## ordered Pb2Ge1.5Si1.5 (Imm2)
MACE-MPA-0 (machine-learned potential) results
bulk modulus: 44 GPa